With HSE, we obtain for K2Pt(CN)4 (P2_1/c) a total magnetic moment of 0.00 μB/formula unit.
Calculations on La2PtSi (Amm2) with r²SCAN yield a total magnetic moment of 0.00 μB/formula unit.
With r²SCAN, we obtain for PrPd3S4 (Pm-3n) (remark: 4f moments left out) a total magnetic moment of 0.00 μB/formula unit.
Calculations on NaInSnS4 (Pmma) with r²SCAN yield a total magnetic moment of 0.00 μB/formula unit.
With r²SCAN, we obtain for MnRuIr (P4/mmm) a total magnetic moment of 0.00 μB/formula unit.
Calculations on Cs2LiNbO4 (Cmc2_1) with r²SCAN yield a total magnetic moment of 0.00 μB/formula unit.
With r2SCAN+rVV10, we obtain for SrCoMoN3 (P2_1/c) a total magnetic moment of 0.00 μB/formula unit.
With r2SCAN+rVV10, we obtain for In2Pb3Bi2 (Pnnm) a total magnetic moment of 0.00 μB/formula unit.